DFT results

At the r2SCAN+rVV10 level, Cs2Ce2SeS3 [P3m1] shows a magnetic moment of 0.0 Bohr magnetons per atom.